Al1 As2 Na1 Rb2 (Ibam), at a temperature of 300 K by r²SCAN+rVV10 => lattice thermal conductivity within one 100 nm grain (a) 1.5 W/(m K), lattice thermal conductivity within one 100 nm grain (b) 0.77 W/(m K), lattice thermal conductivity within one 100 nm grain (c) 2.3 W/(m K)
B1 Cr1 N1 O1 (Pmc2<sub>1</sub>), at a temperature of 300 K by r2SCAN => lattice thermal conductivity within one 100 nm grain (a) 31 W/(m K), lattice thermal conductivity within one 100 nm grain (b) 11 W/(m K), lattice thermal conductivity within one 100 nm grain (c) 11 W/(m K)
ordered Mg<sub>0.5</sub>Zn<sub>0.5</sub>O (Pna2<sub>1</sub>), at a temperature of 300 K by r2SCAN => lattice thermal conductivity within one 100 nm grain (a) 10 W/(m K), lattice thermal conductivity within one 100 nm grain (b) 10 W/(m K), lattice thermal conductivity within one 100 nm grain (c) 14 W/(m K)
As1 Cs2 K1 (P6<sub>3</sub>/mmc), at a temperature of 300 K by r²SCAN+rVV10 => lattice thermal conductivity within one 100 nm grain (a) 0.45 W/(m K), lattice thermal conductivity within one 100 nm grain (b) 0.45 W/(m K), lattice thermal conductivity within one 100 nm grain (c) 0.52 W/(m K)
Gd2 Hf1 O5 (Pnma), at a temperature of 600 K by r2SCAN => lattice thermal conductivity within one 100 nm grain (a) 1.8 W/(m K), lattice thermal conductivity within one 100 nm grain (b) 3.5 W/(m K), lattice thermal conductivity within one 100 nm grain (c) 1.8 W/(m K)
ordered BaZr<sub>0.5</sub>Ti<sub>0.5</sub>N<sub>2</sub> (P4mm), at a temperature of 300 K by r2SCAN => lattice thermal conductivity within one 100 nm grain (a) 4.7 W/(m K), lattice thermal conductivity within one 100 nm grain (b) 4.7 W/(m K), lattice thermal conductivity within one 100 nm grain (c) 2.6 W/(m K)
Mo1 O2 Rb2 S2 (C2/c), at a temperature of 300 K by r²SCAN+rVV10 => lattice thermal conductivity within one 100 nm grain (a) 0.85 W/(m K), lattice thermal conductivity within one 100 nm grain (b) 0.83 W/(m K), lattice thermal conductivity within one 100 nm grain (c) 0.74 W/(m K)
Ca3 In2 P4 (Pnnm), at a temperature of 600 K by r2SCAN => lattice thermal conductivity within one 100 nm grain (a) 0.59 W/(m K), lattice thermal conductivity within one 100 nm grain (b) 0.64 W/(m K), lattice thermal conductivity within one 100 nm grain (c) 1.1 W/(m K)
Ba1 S4 Y2 (Pnma), at a temperature of 600 K by r²SCAN+rVV10 => lattice thermal conductivity within one 100 nm grain (a) 1.1 W/(m K), lattice thermal conductivity within one 100 nm grain (b) 2.1 W/(m K), lattice thermal conductivity within one 100 nm grain (c) 1.1 W/(m K)
O6 Sr1 Te1 Zr1 (P-31c), at a temperature of 300 K by r2SCAN => lattice thermal conductivity within one 100 nm grain (a) 4.2 W/(m K), lattice thermal conductivity within one 100 nm grain (b) 4.2 W/(m K), lattice thermal conductivity within one 100 nm grain (c) 2.4 W/(m K)
Ba6P3O (Cmc21), at 300 K by r²SCAN+rVV10 (remark: metallic, and in good metals electrons carry most of the heat; the lattice part leaves out scattering by electrons, so may be too high) => lattice thermal conductivity within one 100 nm grain (a) 0.77 W/(m K), lattice thermal conductivity within one 100 nm grain (b) 0.70 W/(m K), lattice thermal conductivity within one 100 nm grain (c) 1.1 W/(m K)
Zr2FePtBi2 (I-42d), at 600 K by r2SCAN => lattice thermal conductivity within one 100 nm grain (a) 2.5 W/(m K), lattice thermal conductivity within one 100 nm grain (b) 2.5 W/(m K), lattice thermal conductivity within one 100 nm grain (c) 2.3 W/(m K)